With r²SCAN+U, we obtain for CrGeLaO5 [Pbam] a total magnetic moment per formula unit of 0.00 μ_B.
Calculations on Fe3Se [Cmcm] with r²SCAN (remark: another spin order may be lower) yield a total magnetic moment per formula unit of 8.76 μ_B.
With PBEsol, we obtain for FeCoNi4B6 [Cm] (remark: another spin order may be lower) a total magnetic moment per formula unit of 0.59 μ_B.
Calculations on SiB2O5 [I41/a] with r²SCAN+rVV10 yield a total magnetic moment per formula unit of 0.00 μ_B.
Calculations on LiTe2Y [Fm-3m] with PBE yield a total magnetic moment per formula unit of 0.00 μ_B.
With r²SCAN+U, we obtain for F10Fe3Li5O2 [P1] a total magnetic moment per formula unit of 5.0 μ_B.
Calculations on Fe2O3(OH) [C2/m] with r²SCAN+U yield a total magnetic moment per formula unit of 0.00 μ_B.
Calculations on BaCu5La4O12 [P4/m] with r²SCAN+U yield a total magnetic moment per formula unit of 0.00 μ_B.
With rev-vdW-DF2, we obtain for BeCN2 [I-4m2] a total magnetic moment per formula unit of 0.00 μ_B.
Calculations on full-Heusler AlCo2Fe with r²SCAN yield a total magnetic moment per formula unit of 5.03 μ_B.
With PBE, we obtain for Au2BiTl [P-6m2] a total magnetic moment per formula unit of 0.00 μ_B.
With r²SCAN+rVV10, we obtain for La4Mn3NiO12 [R-3] a total magnetic moment per formula unit of 13.0 μ_B.